Simulation summary

Formula & Space group & Method & Linear dichroism of the Cl K edge [Mb] & Depth of the Cl K edge's first peak under the conduction band by the Bethe-Salpeter equation [eV] \\
\hline
Be2ClF7 & Cc, no. 9 & BSE on r2SCAN & 1.43 & 7.0 \\